r²SCAN shifted to the HSE06 gap predicts that orthorhombic CsEu(BH4)3 (P21212) has a zero-frequency electronic refractive index of 1.63, a clamped-ion dielectric permittivity ε(∞) of 2.67, a real part of the complex refractive index at 589 nm of 1.66, a static electronic birefringence of 0.008, a birefringence at 589 nm of 0.009 and a ν_d of 27.
r²SCAN gives monoclinic Sb4SSe5 (C2/m) (ε_biax = -2.4% in the (001) plane) a density of states N(E) averaged over approximately E_F ± 0.2 eV of 0.158 states/eV per atom, an E(ε) − E(0) of 4.536 meV per atom and a half-trace of the in-plane stress tensor (compression negative) of -1.140 GPa.
r²SCAN+rVV10 predicts that tetragonal RbTlSnBr4 (I4mm) has an energy above the convex hull of 91 meV per atom, a cohesive energy per atom of 2.93 eV/atom, a density ρ of 4.43 g/cc and a spin-orbit-corrected formation energy per atom of -1.106 eV/atom.
r²SCAN+rVV10 gives rhombohedral Ba2RhCu2 (R-3m) a worst-axis resistivity scaling figure of merit ρ_0 × λ of 23.6 ×10⁻¹⁶ Ω m².
r²SCAN+rVV10 predicts that I41/amd Sn(101) on P-62m TaN(11-20) has a shortest distance across the interface of 2.18 Å.
r²SCAN gives Li3NpSe4 (P2/c) a maximum integrated spin magnetization within an atomic sphere of 2.62 Bohr magnetons.
r²SCAN+rVV10 gives trigonal aluminum monotelluride (P-3m1) a monolayer E_vac − E_VBM of 5.54 eV, a single-layer electron affinity of 3.16 eV, a vertical distance between the top and bottom atoms of a layer of 5.06 Å, a layer strain upon isolation from the bulk of -0.2 %, a bulk interlayer spacing of 8.63 Å and a min. interlayer contact length of 4.29 Å.
r²SCAN predicts that orthorhombic Ba6Au5P (Immm) has a number of 5p electrons per barium atom in filled states of 6.0, a centroid of the occupied Ba 5p PDOS (E_F = 0) of -14.28 eV, a number of 5d electrons per gold atom in filled states of 9.9, a centroid of the occupied Au 5d PDOS (E_F = 0) of -4.54 eV, a number of 3p electrons per phosphorus atom in filled states of 4.9 and a centroid of the occupied P 3p PDOS (E_F = 0) of -1.82 eV.
r²SCAN predicts that trigonal LaPtSbO6 (P312) has an electron Fröhlich coupling constant of 4.80, a binding energy of the electron polaron of 247 meV, an electron effective mass including polaronic renormalisation of 12 m₀ and a mean energy of the longitudinal polar phonons of 48 meV.
r²SCAN+rVV10 gives Ba2CuO2I (P21/m) a shear modulus of 12.4 GPa, a tensile modulus of 33.1 GPa, a negative ratio of transverse to axial strain of 0.33, a density ρ of 4.94 g/cc, a hydrostatic bulk modulus of 32.1 GPa and a universal anisotropy index A^U of 0.89.
HSE predicts that trigonal KCdSbCl6 (P312) has a calculated E_gap of 4.27 eV.
r²SCAN+rVV10, against HSE06's band edges predicts that the Zn_Ga defect in orthorhombic BaGaF5 (P212121) has a deepest defect level measured from the nearest band edge of 3.65 eV, an acceptor ionization energy ΔE_A from the valence band edge of 3.65 eV, a classical carrier capture barrier ΔE_b of 1.66 eV and an acceptor-related emission peak energy of 3.31 eV.
r²SCAN predicts that Y2Mo2Ge2C (C2/m) has an imaginary part of the dielectric constant due to interband transitions at 3 eV of 14 and an imaginary part of the dielectric constant due to interband transitions at 5 eV of 10.
GGA-PBEsol predicts that hexagonal TiWAs (P-62m) has a formation energy from the elements of -0.46 eV/atom.
r²SCAN predicts that monoclinic Ni6Al3Si (P21/m) has a plasma energy of 4.60 eV, a Fermi velocity v_F (rms) of 4.23 ×10⁵ m/s, a figure of merit ρ_0λ of 10.4 ×10⁻¹⁶ Ω m², a lowest plasma frequency ω_p of 3.76 eV, a largest principal plasma frequency of 5.37 eV and a product of resistivity and electron mean free path along the most favourable axis of 7.65 ×10⁻¹⁶ Ω m².
r²SCAN shifted to the HSE06 gap predicts that Rb2KNaH4 (Cmcm) has a zero-frequency electronic refractive index of 1.59, a clamped-ion dielectric permittivity ε(∞) of 2.52, a real part of the complex refractive index at 589 nm of 1.64, a static electronic birefringence of 0.009, a birefringence at 589 nm of 0.008 and a ν_d of 16.